Simulation summary

FrVMo2O8 in P-3m1 was studied in r2SCAN+U shifted to the HSE06 gap, where its calculated absorption threshold measured from the band-gap energy equals 0.30 eV, its direct-transition absorption onset at α = 10 × 10⁴ cm⁻¹ equals 3.83 eV, its coefficient of direct absorption for 589 nm light equals 0.00 per μm and its theoretical maximum power conversion efficiency of a 0.5 μm thick solar cell from direct absorption equals 3.3 %. orthorhombic ordered Cs₀.₇₅Rb₀.₂₅Au in Pmmm, no. 47 was studied in r2SCAN shifted to the HSE06 gap, where its calculated absorption threshold measured from the band-gap energy equals 0.89 eV, its direct-transition absorption onset at α = 10 × 10⁴ cm⁻¹ equals 2.21 eV, its coefficient of direct absorption for 589 nm light equals 7.9 per μm and its theoretical maximum power conversion efficiency of a 0.5 μm thick solar cell from direct absorption equals 10.5 %.